Computed values

Tl$_3$KI$_4$ [Cmmm, No. 65] was studied in HSE, where its unit cell volume equals 722.0 Å³ and its number of atoms in the cell equals 16.
Within MACE-MPA-0 (machine-learned potential), GaBr$_2$I [P6$_3$/mmc, No. 194] (remark: doubtful: it relaxed to a cell whose proportions differ from the given one's by over 8%) is found to have a unit cell volume (Z = 2) of 386.1 Å³.
B3 ZnO was studied in GGA-PBEsol, where its volume of the conventional unit cell equals 94.11 Å³ and its number of formula units Z equals 4.
Within GGA-PBE, Nb$_2$O$_5$ [I4/mmm, No. 139] is found to have a cell volume (14 atoms) of 268.8 Å³ and a volume per atom of 19.20 Å³.
Within GGA-PBE, CdCaGe [P6$_3$mc, No. 186] is found to have a unit-cell volume of 143.3 Å³, a number of atoms in the cell of 6 and a volume per atom of 23.88 Å³.
Within r2SCAN+rVV10, SnCs$_2$I$_2$Cl$_2$ [Fmm2, No. 42] is found to have a unit cell volume (28 atoms) of 1164 Å³.
Within PBE+U, GeVCO$_5$ [P3$_1$, No. 144] is found to have a unit cell volume (24 atoms) of 251.0 Å³.
Within PBE+D3, rock-salt PbTe [Fm-3m] is found to have a unit cell volume (8 atoms) of 270.8 Å³ and a volume per atom of 33.85 Å³.
Nb$_2$Rb$_3$AsSe$_{11}$ [Cc, No. 9] was studied in vdW-DF3-opt2, where its unit cell volume (Z = 4) equals 1944 Å³.
BaI$_8$ [Cmme, No. 67] was studied in GGA-PBE, where its volume of the conventional unit cell (36 atoms) equals 2702 Å³.
Within r2SCAN+rVV10, Al$_2$Co$_3$Ta [P4/mmm, No. 123] is found to have a unit cell volume (6 atoms) of 72.16 Å³.
Within GGA-PBEsol, InYS$_2$ [R-3m, No. 166] is found to have a unit cell volume (hexagonal axes) of 293.6 Å³ and a number of atoms in the cell of 12.
Within r²SCAN, TlIO$_4$ [I4$_1$/a, No. 88] is found to have a volume of the conventional unit cell of 442.4 Å³ and a number of atoms in the cell of 24.
Within PET-OMAD-S (machine-learned potential), Sn$_2$Ge$_5$Te$_7$ [R-3m, No. 166] is found to have a volume of the unit cell (hexagonal axes) of 1137 Å³ and a number of atoms in the cell of 42.
HgZnSe2 [I-42d] was studied in HSE, where its cell volume equals 416.3 Å³ and its number of formula units Z equals 4.
Ga$_{12}$CdK$_4$Sb$_6$P$_4$ [I-43m, No. 217] was studied in r²SCAN, where its unit cell volume equals 1332 Å³ and its number of atoms in the cell equals 54.
Within r²SCAN, GaTaLi$_2$ [F-43m, No. 216] is found to have a cell volume of 241.3 Å³ and a number of atoms in the cell of 16.
Within PET-OMat-S (machine-learned potential), InAu$_2$Cu [P4/mmm, No. 123] is found to have a conventional cell volume of 69.91 Å³ and a number of atoms in the cell of 4.
Within r²SCAN, Mg2HgTe3 [Cmc21] is found to have a volume of the unit cell (Z = 4) of 824.9 Å³ and a volume per atom of 34.37 Å³.
Within HSE, CoPdCaP$_2$ [F222, No. 22] is found to have a cell volume V (20 atoms) of 315.8 Å³.
Within r²SCAN, monoclinic RbInGeCl₆ [No. 14] is found to have a cell volume of 1063 Å³ and a number of atoms in the cell of 36.
Within r²SCAN, La5Si2B8 [P4/mbm] is found to have a unit-cell volume (30 atoms) of 501.3 Å³.
Within rVV10, CoNbSe$_2$ [P-4m2, No. 115] is found to have a volume of the conventional unit cell (4 atoms) of 86.36 Å³.
Ga$_5$ZnLu [P4/mmm, No. 123] was studied in GGA-PBEsol, where its unit cell volume (7 atoms) equals 125.9 Å³.